DFT results

Task: estimate the MS0 result for Ga1 Ta8 in No. 139.
Answer: conventional cell volume 310.9 Å³ and number of formula units Z 2

Q: What does r2SCAN+rVV10 give for Sr2Pd2Bi3 in Cmcm?
A: The conventional cell volume is 771.7 Å³ and the number of atoms in the cell is 28.

Task: estimate the r²SCAN result for Au1 In1 S2 in No. 33.
Answer: conventional cell volume 398.0 Å³ and number of atoms in the cell 16

Task: estimate the r2SCAN+D3(BJ) result for Sb1 Zr3 in No. 59.
Answer: conventional cell volume (Z = 2) 174.0 Å³